{"formula": "H6Li3MnNa", "sg": "R-3m, #166", "xc": "DFT-r2SCAN", "total magnetic moment [μB per formula unit]": 0.00}
{"formula": "Al4GaKN4O2", "sg": "I-4m2, #119", "xc": "r2SCAN+rVV10", "net moment per formula unit [μB]": 0.00}
{"formula": "CdCs30Ge32", "sg": "P2, #3", "xc": "HSEsol", "net moment per formula unit [μB]": 0.00}
{"formula": "CuFSSr", "sg": "P4/nmm, #129", "xc": "DFT-r2SCAN", "magnetic moment per formula unit [μB]": 0.00}
{"formula": "NiAs-type STi", "xc": "r2SCAN+rVV10", "magnetic moment [μB/formula unit]": 0.00}
{"formula": "perovskite F3KMg", "sg": "Pm-3m, #221", "xc": "DFT-r2SCAN", "net magnetic moment [μB/formula unit]": 0.00}
{"formula": "FeInZr2", "sg": "P4/mmm, #123", "xc": "DFT-PBEsol", "magnetic moment per formula unit [μB]": 0.69}
{"formula": "Au5NbPd6", "sg": "Cmmm, #65", "xc": "DFT-r2SCAN", "net moment [μB/formula unit]": 0.00}